DFT results

Within r²SCAN, rhombohedral LiLaSe2 [R-3m] is found to have a shear modulus of 19 GPa and a Young's modulus of 48 GPa.